First-principles data

NiAs-type RhTe(10-11)/fcc Cu(111) interface, coincidence cell 4 by r²SCAN+rVV10 -> interface separation energy 1.79 J/m2, minimum distance across the interface d$_{min}$ 2.42 angstrom, contact potential difference (CPD) -0.478 eV
Tl$_2$SrTe$_2$ [R-3m, rhombohedral] by r²SCAN+rVV10 -> volume 36 Å^3/atom
Mo5Si2As [Fmmm], spin-orbit: if heavy by anisotropic Eliashberg theory in r²SCAN -> anisotropic Eliashberg Tc with the r2SCAN functional (incl. SOC correction, if any) 14.4 K
MgZn$_2$Se$_3$ [I-4m2, tetragonal], (1 0 0) surface, film 10.1 angstroms in thickness by PBEsol+D3 -> surface ionization energy 5.9 eV
γ-TeO$_2$, O-site F, Wyckoff site 4a, x = 0.17, y = 0.25, z = 0.22 by DD-RSH-CAM -> (+/-) CTL above the VBM 3.49 eV, (+/-) CTL below the CBM 1.68 eV
Nb$_4$Fe$_4$Ru$_4$Al$_3$Ga [P-43m, cubic] by r2SCAN -> theoretical density 8.696 g/cm³, ⟨d$_{NN}$⟩ 2.608 angstrom, cell length a 6.033 angstrom, mean Fe-site bond distance (CN = 8) 2.612 angstrom
SrZrSi$_2$O$_7$ [C2, monoclinic] by HSE06 -> calculated minimum vertical gap between the valence and conduction bands 6.58 eV, calculated E$_g$^SOC 6.48 eV
MnNpI6 [P-31m] by r²SCAN+U+rVV10 -> electron DOS effective mass 7.1 m_e, CB effective density of states at 300 K 4.8e+20 cm^-3, CB1–CB2 separation within the CBM spin channel 0.02 eV, hole effective mass 5.8 m_e, density-of-states mass m$_d$* for holes 8.9 m_e, effective density of states in the valence band at 300 K 6.6e+20 cm^-3